DFT results

ScAlN2 (R-3m), shear strain of +1.12% between the [0001] and [11-20] directions | DFT (PBEsol) | lowest optical phonon at the zone centre (negative if imaginary) 213.9 cm⁻¹ | mean electronic relative permittivity 8.047 | long-wavelength refractive index (mean over directions) 2.837
Cs2ZnPdF6 (Fm-3m) | DFT (r2SCAN) | density 5.77 g/cm³ | cohesive energy 3.66 eV/atom